Calculated properties

formula & functional & remark & electron barrier [eV] & hole barrier [eV] \\
\hline
W (100) contact to GeSe monolayer & r2SCAN+rVV10 with HSE06 band edges & the sheet didn't stay whole; this method failed a lab check: a barrier's change between two contacts, against spectra & 0.933 & 0.937 \\